Computed values

Within LDA, GeBi2S4 (I-4m2) is found to have a unit cell volume of 326.3 Å³ and a number of atoms in the cell of 14.

Within MACE-MPA-0 (machine-learned potential), Y4N3 (I4/mmm, #139) is found to have a unit cell volume of 239.0 Å³ and a number of formula units Z of 2.

SnPdZr (Pnma, #62) was studied in r²SCAN, where its unit cell volume equals 237.7 Å³ and its number of formula units Z equals 4.

Nb3C2 (R3m, #160) was studied in r²SCAN, where its unit cell volume (hexagonal axes) equals 195.8 Å³ and its number of formula units Z equals 3.

Within r²SCAN, GdB3O6 (C2/c) is found to have a unit cell volume of 392.0 Å³ and a number of formula units Z of 4.

TiMg6S8 (Fm-3m, #225) was studied in HSE, where its unit cell volume equals 1101 Å³, its number of formula units Z equals 4 and its volume per atom equals 18.36 Å³.

Within MS1, Au3Ag (I4/mmm) is found to have a unit cell volume of 135.0 Å³ and a number of atoms in the cell of 8.

Within MACE-MPA-0 (machine-learned potential), Y4PdCu2Zn (R-3m) is found to have a unit cell volume (hexagonal axes, Z = 3) of 525.4 Å³.

Within OFR2, orthorhombic I is found to have a unit cell volume of 324.2 Å³ and a number of atoms in the cell of 8.

Within LDA, CuPd2Sc3 (P4/mmm, #123) is found to have a unit cell volume of 99.68 Å³, a number of atoms in the cell of 6 and a volume per atom of 16.61 Å³.

Within GGA-PBE, Co2CTe (Pmn2_1, #31) is found to have a unit cell volume of 108.0 Å³ and a number of formula units Z of 2.

V3OF5 (C2/m, #12) was studied in r²SCAN+U, where its unit cell volume equals 427.0 Å³, its number of formula units Z equals 4 and its volume per atom equals 11.86 Å³.